Simulation summary

TiBe (space group Pm-3m), electrons | HSE06 + SOC | S at carrier concentration 1e+18 cm⁻³ and T = 900 K 30 μV/K | S at carrier concentration 1e+19 cm⁻³ and T = 900 K 30 μV/K | S at carrier concentration 1e+20 cm⁻³ and T = 900 K 29 μV/K | S at carrier concentration 1e+21 cm⁻³ and T = 900 K 3 μV/K
Cu2HgGeSe3S (space group Cm), holes | r2SCAN + SOC (remark: The undoped crystal's own electrons and holes change the coefficient by 10 μV/K or more up to 10¹⁹ per cm³ at 300 K, up to 10²⁰ at 600 K and up to 10²⁰ at 900 K, and the second set's often at heavier doping and lower temperature too. Those values, of which some even have their sign reversed, hang on the gap, and on giving electrons and holes the same relaxation time. r2SCAN usually makes a gap too narrow. HSE06 gives these bands a gap of 0.58 eV) | S at carrier concentration 1e+18 cm⁻³ and T = 900 K -70 μV/K | S at carrier concentration 1e+19 cm⁻³ and T = 900 K -35 μV/K | S at carrier concentration 1e+20 cm⁻³ and T = 900 K 204 μV/K | S at carrier concentration 1e+21 cm⁻³ and T = 900 K 159 μV/K
ZrNiSn half-Heusler, electron carriers | HSE06 + SOC | S at carrier concentration 1e+18 cm⁻³ and T = 900 K -159 μV/K | S at carrier concentration 1e+19 cm⁻³ and T = 900 K -312 μV/K | S at carrier concentration 1e+20 cm⁻³ and T = 900 K -269 μV/K | S at carrier concentration 1e+21 cm⁻³ and T = 900 K -105 μV/K
CsSCN (space group Pnma, #62), p-type carriers | HSE06 + SOC | S at carrier concentration 1e+18 cm⁻³ and T = 900 K 828 μV/K | S at carrier concentration 1e+19 cm⁻³ and T = 900 K 630 μV/K | S at carrier concentration 1e+20 cm⁻³ and T = 900 K 431 μV/K | S at carrier concentration 1e+21 cm⁻³ and T = 900 K 230 μV/K